DFT results

At the r²SCAN+rVV10 level, Ta6VCr2Co3 [Immm, orthorhombic] (remark: doubtful) shows a unit cell volume of 347.7 Å³ and a number of atoms in the cell of 24.
According to MACE-MPA-0 (machine-learned potential), La3Ni2Si3 [Cmcm, orthorhombic] has a unit cell volume of 704.8 Å³ and a number of atoms in the cell of 32.
At the rVV10 level, MoS3 [P4/ncc, tetragonal] shows a unit cell volume of 391.6 Å³ and a number of atoms in the cell of 16.
According to r²SCAN, La2NiPd3Ga2 [P3m1] has a unit cell volume of 160.6 Å³ and a number of formula units Z of 1.
According to r²SCAN, CdP4 [P21/c] has a unit cell volume of 206.9 Å³ and a number of formula units Z of 2.
According to r²SCAN, MgWO4 [I41/amd, tetragonal] has a unit cell volume of 304.3 Å³ and a number of atoms in the cell of 24.
At the r²SCAN+rVV10 level, Ba6As2PN [P21/c] shows a unit cell volume of 699.2 Å³, a number of atoms in the cell of 20 and a volume per atom of 34.96 Å³.
According to HSE, RaLaFe2O5 [P4/mmm, tetragonal] has a unit cell volume of 123.2 Å³ and a number of formula units Z of 1.
At the HSE06+D3 level, Bi3AsTe6 [P21/m, monoclinic] shows a unit cell volume of 638.8 Å³ and a number of atoms in the cell of 20.
According to r²SCAN, NiPt2 [Fm-3m, cubic] (remark: doubtful) has a unit cell volume of 187.3 Å³ and a number of formula units Z of 4.
At the LAK level, MnP-type PtGe [Pnma] shows a unit cell volume (8 atoms) of 137.1 Å³.
According to r²SCAN, AgCu2Ga [P-6m2] has a unit cell volume (Z = 1) of 56.04 Å³.